Computed values

[r²SCAN] Sm2ThS5 (Pnma, orthorhombic): Frohlich constant for electrons = 1.46, electron polaron binding energy = 51 meV, electron polaron effective mass = 0.92 m₀, α_h = 1.70, binding energy of the hole polaron = 59 meV, hole effective mass including the polaron correction = 1.4 m₀
[HSE06+BSE] KAgC2N2 (R-3m), -3% uniaxial strain along [1-100], other dimensions held: lowest direct exciton binding energy = 1.563 eV, E_opt (first bright exciton) = 3.090 eV, real part of the complex refractive index at 589 nm with excitonic effects = 1.833; vs experiment: unstrained KAgC2N2 (P-31c): refractive index = 1.63 (at 589 nm, along c, 298 K)
[PBEsol+D3] Cs3SeO4H (P-43m, cubic): volume per atom = 24.0 Å³/atom
[SevenNet-0+D3(BJ) (machine-learned potential)] C28H26Sn2 (P-1, triclinic): ΔE_f = 0.03 eV/atom
[r²SCAN+rVV10] ZrVSe4 (C2/m, monoclinic): ΔE_f = -1.15 eV/atom
[r²SCAN] NbFeSb (F-43m), neutral Sb vacancy, Sb-rich: unrelaxed formation energy E_f = 6.37 eV
[r²SCAN with HSE06 band edges] enargite-type copper selenophosphate, copper vacancy defect, Wyck. 2a, frac. coords. 0 0.15 0: E(0/−1) - E_VBM = 0.04 eV, E_CBM - E(0/−1) = 1.02 eV
[r²SCAN+U+rVV10] K4MnRu4(CO3)8·8H2O (P-1, triclinic): elastic constant C45 = 1.1 GPa, elastic constant C46 = -5.7 GPa, elastic constant C56 = -3.5 GPa
[r²SCAN+rVV10] C18H14N8 (P-1, triclinic): splitting of the top two valence bands = 0.42 eV
[HSE06 with spin–orbit coupling] In2AlP3 (I-4m2, tetragonal), negative charge carriers (e⁻): maximum PF/τ at room temperature = 11 ×10¹⁰ W/(m K² s), maximum PF/τ at 600 K = 39 ×10¹⁰ W/(m K² s), maximum PF/τ at 900 K = 82 ×10¹⁰ W/(m K² s)
[r²SCAN+rVV10] cubic MgTe2(100)/orthorhombic ScAlN2(010) [wurtzite (10-10)] interface: ideal work of separation = 1.44 J m⁻², shortest interfacial contact distance = 2.10 Å, dipole-induced potential shift at the interface = 2.80 eV
[r²SCAN+rVV10 shifted to the HSE06 gap] Pb3CuO4 (Cmcm, orthorhombic): long-wavelength refractive index = 2.23, ion-clamped dielectric constant = 4.96, real part of the complex refractive index at 589 nm = 2.42, zero-frequency electronic birefringence Δn(0) = 0.309, birefringence (λ = 589 nm) = 0.586, photon energy hν at the 1 per micron onset of direct absorption = 2.67 eV